DFT results

P-4m2 InGaAs2(001) [zincblende (100)] on P-42m AgIn5Se8(001); r2SCAN+rVV10; work of separation per unit area 0.817 J/m^2; shortest nearest-neighbour distance across the interface 2.51 Å; interfacial dipole shift 0.0180 eV
Ru(0001) [P6_3/mmc]/RhF3(01-12) [R-3c]; r2SCAN+rVV10 (remark: this method failed a lab check: work of separation); work of separation per unit area 1.92 J/m^2
Ge2ON2(010) [Cmc2_1]/LiRhO2(0001) [R-3m]; r2SCAN+rVV10; work of separation per unit area 1.73 J/m^2; shortest nearest-neighbour distance across the interface 1.79 Å; interfacial dipole shift 3.36 eV
F-43m BP(110) on Cc Cu2GeSe3(010); r2SCAN+rVV10; work of separation per unit area 1.25 J/m^2; shortest nearest-neighbour distance across the interface 2.04 Å; interfacial dipole shift 0.51 eV
Ga2O3(100) [C2/m]/InP(110) [F-43m], fit 2; r2SCAN+rVV10; work of separation per unit area 0.576 J/m^2; shortest nearest-neighbour distance across the interface 2.23 Å; interfacial dipole shift 0.0313 eV
LaZn5(0001) [P6/mmm]/TiW(111) [Fd-3m] [bcc (111)]; r2SCAN+rVV10; work of separation per unit area 3.85 J/m^2; shortest nearest-neighbour distance across the interface 2.53 Å; work function of LaZn5 minus that of TiW 0.369 eV
Pnnm PtGe2(010) on P63/m Si3N4(10-10); r2SCAN+rVV10 (remark: this method failed a lab check: work of separation); work of separation per unit area 1.80 J/m^2
Ag(001)/ReB2(11−20) stack; r2SCAN+rVV10; interface separation energy 2.77 J/m^2; min(W_sep, 2γ_metal) 2.59 J/m^2; Young's contact angle 0 °; interlayer distance at the interface 2.07 Å
TiSb2(112) [I4/mcm]/ZrIr3(111) [Pm-3m]; r2SCAN+rVV10; work of separation per unit area 3.46 J/m^2; shortest nearest-neighbour distance across the interface 2.54 Å; work function of TiSb2 minus that of ZrIr3 -0.26 eV
RuAl(110) [Pm-3m]/W(110) [Im-3m]; r2SCAN+rVV10; work of separation per unit area 5.39 J/m^2; shortest nearest-neighbour distance across the interface 2.44 Å; work function of RuAl minus that of W -0.169 eV
Ir(001)/V2C(110) stack; r2SCAN+rVV10 (remark: this method failed its lab check); interface separation energy 5.56 J/m^2; min(W_sep, 2γ_metal) 5.56 J/m^2; Young's contact angle 56 °
Ni3Si(110) [Pm-3m]/Zr5Te6(11-20) [P-3m1]; r2SCAN+rVV10; work of separation per unit area 3.27 J/m^2; shortest nearest-neighbour distance across the interface 2.38 Å; work function of Ni3Si minus that of Zr5Te6 0.45 eV